Computed values

[r2SCAN] γ′-Cu3Al: total magnetic moment per atom = 0.00 μ_B/atom
[r²SCAN+rVV10] orthorhombic Cs2CdGeSe4 [Pca21, no. 29]: total magnetic moment per atom = 0.00 μ_B/atom
[r2SCAN] Mn3Co4Ge [I4/mmm]: total magnetic moment per atom = 1.94 μ_B/atom
[r2SCAN] tetragonal NiZrN2 [I41/amd, no. 141]: total magnetic moment per atom = 0.00 μ_B/atom
[r2SCAN] Sc12MgCo6 [Im-3]: total magnetic moment per atom = 0.02 μ_B/atom
[r2SCAN] Ce3EuErN5 [Cm] (remark: 4f moments left out): total magnetic moment per atom = 0.84 μ_B/atom
[r2SCAN] Li2V6C11 [Fmmm]: total magnetic moment per atom = 0.00 μ_B/atom
[r²SCAN+U] orthorhombic V3W2O12 [Pbcn, no. 60]: total magnetic moment per atom = 0.18 μ_B/atom
[r²SCAN+U] orthorhombic Rb2FeGeF6 [Immm, no. 71]: total magnetic moment per atom = 0.00 μ_B/atom
[r²SCAN+U] tetragonal LiCuMnGeO4 [I-4, no. 82] (remark: the magnetic order is undecided): total magnetic moment per atom = 0.00 μ_B/atom
[r2SCAN] monoclinic Sc3ZrO [Cm, no. 8]: total magnetic moment per atom = 0.00 μ_B/atom
[r²SCANh] orthorhombic BaHgS2 [Pmc21, no. 26]: total magnetic moment per atom = 0.00 μ_B/atom
[r2SCAN] tetragonal CoPt(001) slab [P4/nmm, no. 129], 14.4 Å slab: total magnetic moment per atom = 1.16 μ_B/atom
[r2SCAN] Mg5FeRh6 [Immm]: total magnetic moment per atom = 0.00 μ_B/atom
[r2SCAN] hexagonal Gd3Au7Sn3 [P63/m, no. 176]: total magnetic moment per atom = 0.00 μ_B/atom
[r2SCAN] tetragonal ZrCoRhSi2 [I-4m2, no. 119]: total magnetic moment per atom = 0.00 μ_B/atom
[r²SCAN+rVV10] C24H30Co2N4O16 [P-1]: total magnetic moment per atom = 0.00 μ_B/atom
[r²SCAN+rVV10] orthorhombic KU2Se6 [Immm, no. 71]: total magnetic moment per atom = 0.46 μ_B/atom
[r2SCAN] tetragonal La2RhIr3As4 [P-4m2, no. 115]: total magnetic moment per atom = 0.06 μ_B/atom
[r2SCAN] GaCrV3Se8 [R3m]: total magnetic moment per atom = 0.62 μ_B/atom
[r2SCAN] cubic U4Os7Si6 [Im-3m, no. 229]: total magnetic moment per atom = 0.00 μ_B/atom
[r2SCAN] SrZrNi10 [Pmmm]: total magnetic moment per atom = 0.33 μ_B/atom
[r2SCAN] trigonal ErRu3O9 [P-3m1, no. 164] (remark: 4f moments left out): total magnetic moment per atom = 0.00 μ_B/atom
[r2SCAN] tetragonal Mg3Cd5SbN [P4mm, no. 99]: total magnetic moment per atom = 0.00 μ_B/atom
[r²SCAN+rVV10] trigonal Th13O14Te12 [P-3m1, no. 164]: total magnetic moment per atom = 0.00 μ_B/atom
[HSE06] MgCdZn4O6, (100) film, ~13 Å thick ({001} of the parent tetragonal lattice), outermost Zn replaced by Ni: total magnetic moment per atom = 0.33 μ_B/atom
[r²SCANh] α-rubidium azide: total magnetic moment per atom = 0.00 μ_B/atom
[v2-sregTM] tetragonal PdNi2Zn [P4/mmm, no. 123], fixed PdNi2Al cell: total magnetic moment per atom = 0.31 μ_B/atom
[r2SCAN] monoclinic Y8Pd2Au [C2/m, no. 12]: total magnetic moment per atom = 0.07 μ_B/atom
[LDA] orthorhombic RuCoAl [Cmcm, no. 63]: total magnetic moment per atom = 0.60 μ_B/atom
[LAK] tetragonal La2MnAlO6 [P4/mmm, no. 123]: total magnetic moment per atom = 0.40 μ_B/atom
[r2SCAN] beta-Fe2Ge: total magnetic moment per atom = 1.61 μ_B/atom